Task: estimate the r2SCAN result for CsGaAs in P6̄m2, no. 187.
Answer: least plasma energy over polarisations 1.34 eV, share of sunlight that a flat surface absorbs 63 %, plasmonic quality −ε1/ε2 at 555 nm 0.00, reflectance at 555 nm 16 %, transmittance of daylight through a film 10 nm thick 65 % and contrast of the reflectance between polarisations at 555 nm 1 points

Task: estimate the PBEsol result for SrGa₃Ge in I4mm, no. 107 (wavelength: 800, thickness: 10).
Answer: least plasma energy over polarisations 2.66 eV, reflectance at 800 nm 63 %, plasmonic quality −ε1/ε2 at 800 nm 0.03, lightness L* 83, redness a* 0.00 and yellowness b* -3

Task: estimate the r2SCAN result for Cu₂SnTe₃ in Pm, no. 6 (wavelength: 633, thickness: 10).
Answer: least plasma energy over polarisations 1.58 eV

Q: What does r2SCAN+rVV10 give for NaLi₃N in R3m, no. 160?
A: The least plasma energy over polarisations is 0.26 eV, the share of sunlight that a flat surface absorbs is 57 %, the plasmonic quality −ε1/ε2 at 1550 nm is 3.85, the reflectance at 1550 nm is 69 % and the contrast of the reflectance between polarisations at 1550 nm is 68 points.

Q: What does r2SCAN give for SrMo₂O₆ in Fm3̄m, no. 225?
A: The least plasma energy over polarisations is 5.21 eV, the share of sunlight that a flat surface absorbs is 34 %, the plasmonic quality −ε1/ε2 at 633 nm is 4.69, the reflectance at 633 nm is 82 %, the transmittance of daylight through a film 10 nm thick is 96 % and the contrast of the reflectance between polarisations at 633 nm is 0 points.

Q: What does PBEsol give for BaPtP in P6̄m2, no. 187 (wavelength: 633, thickness: 10)?
A: The least plasma energy over polarisations is 1.25 eV, the reflectance at 633 nm is 59 %, the plasmonic quality −ε1/ε2 at 633 nm is 0.74, the lightness L* is 79, the redness a* is -4 and the yellowness b* is 25.

Q: What does r2SCAN give for AgIBr in P-1?
A: The least plasma energy over polarisations is 0.53 eV, the share of sunlight that a flat surface absorbs is 58 %, the plasmonic quality −ε1/ε2 at 633 nm is 0.98, the reflectance at 633 nm is 47 % and the transmittance of daylight through a film 10 nm thick is 86 %.

Q: What does r2SCAN give for LuSe₂S in Cmcm, no. 63 (wavelength: 633, thickness: 10)?
A: The least plasma energy over polarisations is 0.29 eV, the width of the clear window above the lowest plasmon is 0.00 eV, the reflectance at 633 nm is 69 %, the plasmonic quality −ε1/ε2 at 633 nm is 4.42, the lightness L* is 86 and the redness a* is -6.

Q: What does PBE give for YSiBr in P3̄m1, no. 164 (wavelength: 633, thickness: 10)?
A: The least plasma energy over polarisations is 0.15 eV, the reflectance at 633 nm is 45 %, the plasmonic quality −ε1/ε2 at 633 nm is 0.00, the lightness L* is 66, the redness a* is 8 and the yellowness b* is 4.

Task: estimate the r2SCAN+rVV10 result for RbAuC₄ in Fmmm, no. 69.
Answer: least plasma energy over polarisations 0.80 eV, share of sunlight that a flat surface absorbs 65 %, plasmonic quality −ε1/ε2 at 1064 nm 3.99, reflectance at 1064 nm 62 %, transmittance of daylight through a film 10 nm thick 67 % and contrast of the reflectance between polarisations at 1064 nm 81 points

Task: estimate the PBE result for half-Heusler MgPtSn (wavelength: 633, thickness: 10).
Answer: least plasma energy over polarisations 7.01 eV, width of the clear window above the lowest plasmon 0.00 eV, reflectance at 633 nm 82 %, plasmonic quality −ε1/ε2 at 633 nm 2.66, lightness L* 84 and redness a* 6

Task: estimate the PBE result for KPd₂Si₂ in I4/mmm, no. 139 (wavelength: 633, thickness: 10).
Answer: least plasma energy over polarisations 5.15 eV, reflectance at 633 nm 49 %, plasmonic quality −ε1/ε2 at 633 nm 0.41, lightness L* 76, redness a* -3 and yellowness b* 13

Task: estimate the r2SCAN result for CsAu₄ in Fmmm, no. 69.
Answer: least plasma energy over polarisations 1.54 eV, share of sunlight that a flat surface absorbs 43 %, plasmonic quality −ε1/ε2 at 555 nm 1.09, reflectance at 555 nm 51 % and contrast of the reflectance between polarisations at 555 nm 59 points

Q: What does r2SCAN give for YTa₂O₆ in Pmn2₁, no. 31?
A: The least plasma energy over polarisations is 2.46 eV, the share of sunlight that a flat surface absorbs is 68 %, the plasmonic quality −ε1/ε2 at 633 nm is 0.00, the reflectance at 633 nm is 7 %, the transmittance of daylight through a film 10 nm thick is 94 % and the contrast of the reflectance between polarisations at 633 nm is 8 points.

Task: estimate the r2SCAN result for Rb₂Na₃Mg₂Sb₆ in P4mm, no. 99.
Answer: least plasma energy over polarisations 0.06 eV, share of sunlight that a flat surface absorbs 40 %, plasmonic quality −ε1/ε2 at 555 nm 0.00, reflectance at 555 nm 64 % and contrast of the reflectance between polarisations at 555 nm 61 points

Q: What does PBEsol give for ScAlTe in P4/nmm, no. 129 (wavelength: 800, thickness: 10)?
A: The least plasma energy over polarisations is 3.76 eV, the reflectance at 800 nm is 50 %, the plasmonic quality −ε1/ε2 at 800 nm is 0.00, the lightness L* is 74, the redness a* is -4 and the yellowness b* is -1.

Q: What does PBEsol give for LaPd₂Si₂ in I4/mmm, no. 139 (wavelength: 633, thickness: 10)?
A: The least plasma energy over polarisations is 4.45 eV, the reflectance at 633 nm is 48 %, the plasmonic quality −ε1/ε2 at 633 nm is 0.04, the lightness L* is 73, the redness a* is 0.00 and the yellowness b* is 8.

Q: What does PBEsol give for LiMg2Ga2 in R-3m (wavelength: 250, thickness: 10)?
A: The least plasma energy over polarisations is 6.01 eV, the ratio of the second-greatest to the greatest of the three principal plasma energies is 1, the reflectance at 250 nm is 86 %, the plasmonic quality −ε1/ε2 at 250 nm is 4.53, the lightness L* is 93 and the redness a* is 0.00.

Q: What does r2SCAN+rVV10 give for YBCl in Cmcm, no. 63?
A: The least plasma energy over polarisations is 0.16 eV, the share of sunlight that a flat surface absorbs is 59 %, the plasmonic quality −ε1/ε2 at 633 nm is 0.00, the reflectance at 633 nm is 22 %, the transmittance of daylight through a film 10 nm thick is 71 % and the contrast of the reflectance between polarisations at 633 nm is 10 points.

Q: What does PBEsol give for Au₂Cd in Immm, no. 71 (wavelength: 633, thickness: 10)?
A: The least plasma energy over polarisations is 8.62 eV, the ratio of the second-greatest to the greatest of the three principal plasma energies is 0.98, the reflectance at 633 nm is 79 %, the plasmonic quality −ε1/ε2 at 633 nm is 1.92, the lightness L* is 87 and the redness a* is 1.

Task: estimate the r2SCAN+rVV10 result for HfBO in P3̄m1, no. 164.
Answer: least plasma energy over polarisations 0.30 eV, share of sunlight that a flat surface absorbs 67 %, plasmonic quality −ε1/ε2 at 633 nm 0.00, reflectance at 633 nm 26 % and contrast of the reflectance between polarisations at 633 nm 11 points

Task: estimate the r2SCAN result for LiMgAgIn in F4̄3m, no. 216.
Answer: least plasma energy over polarisations 7.05 eV, share of sunlight that a flat surface absorbs 32 %, plasmonic quality −ε1/ε2 at 250 nm 1.89, reflectance at 250 nm 71 %, transmittance of daylight through a film 10 nm thick 21 % and contrast of the reflectance between polarisations at 250 nm 0 points

Q: What does r2SCAN give for LiCuS4 in P2/m?
A: The least plasma energy over polarisations is 3.78 eV, the share of sunlight that a flat surface absorbs is 47 %, the plasmonic quality −ε1/ε2 at 633 nm is 0.80, the reflectance at 633 nm is 40 %, the transmittance of daylight through a film 10 nm thick is 86 % and the contrast of the reflectance between polarisations at 633 nm is 75 points.

Q: What does PBEsol give for Dy₅ZrS₈ in Immm, no. 71 (wavelength: 555, thickness: 200)?
A: The least plasma energy over polarisations is 3.52 eV, the ratio of the second-greatest to the greatest of the three principal plasma energies is 0.87, the width of the clear window above the lowest plasmon is 0.69 eV, the reflectance at 555 nm is 15 %, the plasmonic quality −ε1/ε2 at 555 nm is 0.00 and the lightness L* is 46.